First-principles data

Pb2Zr2Ni3O8 (I4/mmm, tetragonal) / PBE (remark: another spin order may be lower) / magnetic moment per formula unit: 1.26 μB
B2 ZrIr / MS2 / magnetic moment: 0.00 μB/formula unit